Computed values

formula, symmetry, case, method, result
LaYO4, P1, +4.5% biaxial strain in the (010) plane, GGA-PBEsol, lowest zone-center optical phonon frequency (negative if imaginary) 105.5 1/cm; mean high-frequency relative permittivity 4.276; long-wavelength refractive index n_∞ averaged over polarisation directions 2.068
cesium potassium osmium oxide (CsK2OsO4), #119, "Re(Os) defect, site fraction 1/4", r²SCAN, maximum local spin moment 0.469 Bohr magnetons